Computed values

Compound & Symmetry & Theory & Result \\
\hline
BiHfSbO₆ & P312 & r2SCAN meta-GGA & conventional cell volume 124.6 Å³; number of atoms in the cell 9; volume per atom 13.84 Å³ \\
chalcopyrite AgAlSe2 & I-42d & HSEsol & cell volume V (Z = 4) 383.5 Å³ \\
ZrCo₂P₂ & Fmmm & SevenNet-0 (machine-learned potential) & unit cell volume (Z = 4) 261.2 Å³ \\
Fe₂CoIr₃ & Cmmm & r2SCAN meta-GGA & cell volume V 157.9 Å³; number of atoms in the cell 12 \\
TbPdIn & P-62m & r2SCAN meta-GGA & unit-cell volume (9 atoms) 195.9 Å³ \\
ScAl3C3 & Pnma & r2SCAN meta-GGA & unit cell volume (Z = 4) 323.7 Å³ \\
FeVO(PO₄) & P-1 & r2SCAN+U & volume of the unit cell (16 atoms) 181.1 Å³; volume per atom 11.32 Å³ \\
BaSrZr2O6 & P4/mmm & DFT (PBEsol) & cell volume 143.7 Å³; number of atoms in the cell 10; volume per atom 14.37 Å³ \\